Calculated properties

r²SCAN gives Y₄Mg₃Sn in Im-3m a net magnetic moment of 0.00 μB per atom.
SevenNet-l3i5 (machine-learned potential) gives Au4In4TeSe7 in Pm a formation energy of -0.37 eV per atom.